Nb₉O₂₁(PO₄) in I-4, vacant niobium site (VNb), site 8g at 0.11 0.67 -0.0; r²SCAN with HSE06 band edges (remark: By its imaginary polar vibration the perfect crystal would distort at 0 K, and these numbers are for the undistorted form); (1+/0) level's depth below the conduction band minimum 2.45 eV; (0/1-) level relative to the valence band maximum 1.60 eV; (0/1-) level's depth below the conduction band minimum 2.08 eV; (1-/5-) level relative to the valence band maximum 2.04 eV; (1-/5-) level's depth below the conduction band minimum 1.65 eV
monazite-type SrSeO₄, substitutional nitrogen on the oxygen site (NO), site 4e at 0.33 0.61 0.02; r²SCAN with HSE06 band edges (remark: further charges may be stable); (3+/1+) level's depth below the conduction band minimum 4.58 eV; (1+/0) level relative to the valence band maximum 2.28 eV; (1+/0) level's depth below the conduction band minimum 3.69 eV; (0/1-) level relative to the valence band maximum 3.33 eV; (0/1-) level's depth below the conduction band minimum 2.63 eV
Ca₄Ta₂O₉ in P2₁/c, vacant tantalum site (VTa), site 4e at 0.17 0.51 0.34; HSE06; (3+/2+) level's depth below the conduction band minimum 5.06 eV; (0/1-) level relative to the valence band maximum 1.56 eV; (0/1-) level's depth below the conduction band minimum 4.02 eV; (1-/3-) level relative to the valence band maximum 2.65 eV; (1-/3-) level's depth below the conduction band minimum 2.93 eV
ZnTi(BO₃)₂ in P2₁/c, substitutional fluorine on the oxygen site (FO), site 4e at 0.06 0.67 0.9; r²SCAN with HSE06 band edges (remark: further charges may be stable); (1+/0) level's depth below the conduction band minimum 1.03 eV
a-Si₄₀N₄₀O₂₀, holes trapped by the film itself, mean over sites; HSE06 (remark: this method failed its lab check in oxides; a learned potential made the glass; often metastable); (2+/1+) level's depth below the conduction band minimum 5.18 eV
WMoSe₄ in P-6m2, substitutional nickel on the tungsten site (NiW); HSE06; (1+/0) level's depth below the conduction band minimum 1.21 eV; (0/1-) level relative to the valence band maximum 0.76 eV; (1-/2-) level relative to the valence band maximum 1.37 eV; (1-/2-) level's depth below the conduction band minimum 0.05 eV
brannerite-type CdV2O6 in C2/m, interstitial O; r²SCAN with HSE06 band edges; (4+/3+) level's depth below the conduction band minimum 3.59 eV; (1+/0) level relative to the valence band maximum 1.29 eV; (1+/0) level's depth below the conduction band minimum 2.40 eV; (0/2-) level relative to the valence band maximum 2.73 eV; (0/2-) level's depth below the conduction band minimum 0.96 eV
K₂UO₄ in I4/mmm, substitutional cobalt on the uranium site (CoU); r²SCAN with HSE06 band edges; (2+/1+) level's depth below the conduction band minimum 3.22 eV; (1+/1-) level relative to the valence band maximum 1.26 eV; (1+/1-) level's depth below the conduction band minimum 2.66 eV; (1-/2-) level relative to the valence band maximum 1.57 eV; (1-/2-) level's depth below the conduction band minimum 2.35 eV
polar orthorhombic HfO₂ in Pca2₁, interstitial nickel atom (Niᵢ); r²SCAN with HSE06 band edges (remark: further charges may be stable); (4+/3+) level's depth below the conduction band minimum 5.42 eV; (3+/2+) level relative to the valence band maximum 1.07 eV; (3+/2+) level's depth below the conduction band minimum 5.02 eV; (2+/1+) level relative to the valence band maximum 2.61 eV; (2+/1+) level's depth below the conduction band minimum 3.48 eV
ilmenite-type ZnTiO₃, substitutional niobium on the titanium site (NbTi); r²SCAN with HSE06 band edges; (1+/0) level's depth below the conduction band minimum 0.78 eV
kyanite (Al₂SiO₅), substitutional nitrogen on the oxygen site (NO), site 2i at 0.26 0.5 0.72; r²SCAN with HSE06 band edges; (3+/2+) level's depth below the conduction band minimum 7.63 eV; (0/1-) level relative to the valence band maximum 3.30 eV; (0/1-) level's depth below the conduction band minimum 4.40 eV